crystal, symmetry, method, remark, ρ0λ along c [10⁻¹⁶ Ω m²]
TiNi₂Cu, I-4m2, GGA-PBEsol, doubtful: two programs disagree under PBEsol, 18.56